| formula | space group | functional | lowest zone-centre optic mode frequency (negative when imaginary) [cm⁻¹] | electron-phonon coupling strength λ | electronic mean free path ℓ at 300 K [nm] |
|---|---|---|---|---|---|
| ordered W0.75Mo0.25C | Amm2 | GGA-PBEsol | 173.4 | 0.158 | 23.57 |